DFT results

hybrid DFT (HSE06) gives trigonal Ba₃SSe₂ in P3̄m1 ((112̄0) in-plane biaxial strain of +2%) a lattice strain perpendicular to the (112̄0) planes of -1.387 %.